Simulation summary

## Ti6Pb2O in P-3m1, no. 164
SevenNet-0 (machine-learned potential) results
conventional cell volume (9 atoms): 152.0 Å³

## ZrAgAl in P-62m, no. 189
N12 results
volume of the conventional unit cell: 166.6 Å³
number of formula units Z: 3
volume per atom: 18.51 Å³